First-principles data

Within r²SCAN with HSE06 band edges, F on O's site in Ag2ScInO4 (space group P-3m1) (site 2d at 1/3 2/3 0.08, in equilibrium with the phases into which the crystal would decompose) is found to have a formation energy with Fermi level in mid gap of 0.90 eV.
Te-site Sb in monoclinic Ca3O6Te (space group P21/c) (at the allowed chemical potentials that minimize its formation energy) was studied in r²SCAN with HSE06 band edges (remark: further charges may be stable), where its formation energy with Fermi level in mid gap equals -0.44 eV.
A missing Ca atom in α-CaN2Si (8c site (0.24, 0.51, 0.57), most favorable growth conditions for this defect) was studied in r²SCAN with HSE06 band edges, where its formation energy with Fermi level in mid gap equals -0.03 eV.
Within r²SCAN with HSE06 band edges, O-site Cl in rhombohedral O6ScY3 (space group R-3) (Wyckoff site 18f, x = 0.03, y = 0.21, z = 0.4, optimal growth conditions for forming this defect) is found to have a formation energy with Fermi level in mid gap of -0.16 eV.